DFT results

formula, symmetry, functional, result
RbSrCl3, Pnma, r2SCAN+rVV10, cell volume V (20 atoms) 600.8 Å³
C₃H₂₀N₄S₁₀, Fmm2, rVV10, cell volume V 2035 Å³; number of atoms in the cell 148